Formula	Space group	Case	Theory	Result	experiment
tetragonal CdHg2ZnTe4	P-4m2	+2% biaxial strain in the (110) plane, other dimensions held	DFT-PBEsol	lowest optical phonon at the zone centre (negative if imaginary) 25.10 cm⁻¹	-
TiCoPtGa	I-4m2	at 4 GPa	DFT-HSE06	lowest optical phonon at the zone centre (negative if imaginary) 148.7 cm⁻¹	-
tetragonal ZnSc2Zr	P4/mmm	-	PET-MAD-S 1.6 (machine-learned potential)	lowest optical phonon at the zone centre (negative if imaginary) 115.2 cm⁻¹	-
tetragonal TaAgZnIn	P4mm	on the lattice of ZrAgZnIn	DFT-HSE06	lowest optical phonon at the zone centre (negative if imaginary) 64.38 cm⁻¹	-
tetragonal Y3AgGa2	P4/mmm	on the lattice of Sc3AgGa2	DFT-r2SCAN	lowest optical phonon at the zone centre (negative if imaginary) 97.67 cm⁻¹	-
rhombohedral dilanthanum tritelluride	R-3c	-	PET-MAD-S 1.6 (machine-learned potential)	lowest optical phonon at the zone centre (negative if imaginary) 57.75 cm⁻¹; mean lattice thermal conductivity at 300 K 1.762 W/(m K); lattice thermal conductivity across the c axis at 300 K 1.592 W/(m K); lattice thermal conductivity along the c axis at 300 K 2.102 W/(m K); mean lattice thermal conductivity at 300 K with a single isotope of each element 1.775 W/(m K)	La2Te3 (Th3P4 type, I-43d): thermal conductivity = 0.7 W/(m K)
Hf3Ag	P4/mmm	-	optPBE-vdW	lowest optical phonon at the zone centre (negative if imaginary) 84.86 cm⁻¹	-
hexagonal AgNi2In	P63/mmc	-	DFT-PBEsol	lowest optical phonon at the zone centre (negative if imaginary) 70.63 cm⁻¹; resistivity from phonons at 300 K (in the basal plane) 13.54 μΩ cm; resistivity from phonons at 300 K (along c) 12.09 μΩ cm; electron-phonon coupling constant λ 0.312; electrons' mean free path at 300 K 8.277 nm	-
rhombohedral RbIrSe2	R3m	-	PET-OMat-S (machine-learned potential)	lowest optical phonon at the zone centre (negative if imaginary) 65.74 cm⁻¹; mean lattice thermal conductivity at 300 K 5.870 W/(m K); lattice thermal conductivity across the c axis at 300 K 8.061 W/(m K); lattice thermal conductivity along the c axis at 300 K 1.488 W/(m K); mean lattice thermal conductivity at 300 K with a single isotope of each element 6.011 W/(m K)	-
rhombohedral LaInTe2	R3m	+1% uniaxial strain along [11-20]	DFT-r2SCAN	lowest optical phonon at the zone centre (negative if imaginary) 41.38 cm⁻¹; mean electronic relative permittivity 9.441; long-wavelength refractive index (mean over directions) 3.073	-
tetragonal TiNb2Pt	P42/mmc	-	DFT-PBEsol	lowest optical phonon at the zone centre (negative if imaginary) 89.78 cm⁻¹; resistivity from phonons at 300 K (in the basal plane) 50.07 μΩ cm; resistivity from phonons at 300 K (along c) 27.35 μΩ cm; electron-phonon coupling constant λ 0.391; electrons' mean free path at 300 K 4.279 nm	-
Na2HgCl4	Cmmm	-	r2SCAN+D3(BJ)	lowest optical phonon at the zone centre (negative if imaginary) 44.19 cm⁻¹; mean electronic relative permittivity 2.956; long-wavelength refractive index (mean over directions) 1.719	-
rhombohedral Hf3PtS7Te	R3m	-	DFT-PBEsol	lowest optical phonon at the zone centre (negative if imaginary) 59.30 cm⁻¹	-
orthorhombic Ti5Cu	Cmmm	-	DFT-PBEsol	lowest optical phonon at the zone centre (negative if imaginary) 119.6 cm⁻¹	-
rutile GeO2	P42/mnm	-	rigid-ion Morse (force field)	lowest optical phonon at the zone centre (negative if imaginary) 217.8 cm⁻¹	-
tetragonal silver aluminium diselenide	P-4m2	-	DFT-PBEsol	lowest optical phonon at the zone centre (negative if imaginary) 44.65 cm⁻¹; mean lattice thermal conductivity at 300 K 1.809 W/(m K); lattice thermal conductivity across the c axis at 300 K 2.052 W/(m K); lattice thermal conductivity along the c axis at 300 K 1.324 W/(m K); mean lattice thermal conductivity at 300 K with a single isotope of each element 1.818 W/(m K)	-